formula & symmetry & theory & remark & result \\
\hline
MoZrN2 & P-6m2 & MS-PBEl & - & volume of the unit cell (4 atoms) 43.90 Å³ \\
TiS2 & P-3m1 & GFN1-xTB (tight binding) & doubtful: it relaxed to a cell whose proportions differ from the given one's by over 8% & unit cell volume 51.94 Å³; number of formula units Z 1 \\
LiTaN2 & R-3m & rSCAN & - & volume of the unit cell (hexagonal axes, Z = 3) 124.5 Å³; volume per atom 10.38 Å³ \\
AgRhS2 & R-3m & DFT (r2SCAN) & - & conventional cell volume (hexagonal axes) 231.8 Å³; number of atoms in the cell 12 \\
CuGaI3Br & Cm & PBE+D3(BJ) & - & unit-cell volume 353.3 Å³; number of formula units Z 2; volume per atom 29.44 Å³ \\
MoNiP & P-62m & DFT (r2SCAN) & - & unit cell volume (Z = 3) 109.2 Å³ \\
YTiSi & P4/nmm & DFT (r2SCAN) & - & unit cell volume (6 atoms) 124.1 Å³; volume per atom 20.69 Å³ \\
SbSeS & P3m1 & DFT (r2SCAN) & - & unit-cell volume 78.66 Å³; number of formula units Z 1 \\
In4P3As & I2_12_12_1 & PET-MAD-S 1.6+D3(BJ) (machine-learned potential) & - & cell volume 831.7 Å³; number of atoms in the cell 32 \\
Na2S3 & Cmc2_1 & vdW-DF-cx & - & unit-cell volume 418.6 Å³; number of atoms in the cell 20 \\
Dy2CuAu & Fm-3m & hybrid DFT (HSE06) & - & cell volume 357.7 Å³; number of atoms in the cell 16 \\
LiNbF6 & R-3 & MACE-MPA-0 (machine-learned potential) & doubtful & cell volume (hexagonal axes) 390.6 Å³; number of atoms in the cell 24 \\
B3PN2 & Cmc2_1 & DFT (PBE) & - & unit cell volume 185.9 Å³; number of formula units Z 4 \\
MnSO4 & Cmcm & SevenNet-l3i5 (machine-learned potential) & - & conventional cell volume (24 atoms) 304.4 Å³ \\
CdZn3S3Se & Cm & DFT (PBE) & - & cell volume V 358.6 Å³; number of formula units Z 2 \\
Rb5PCl2 & P4/mmm & PET-MAD-S 1.6 (machine-learned potential) & - & unit cell volume (8 atoms) 444.3 Å³ \\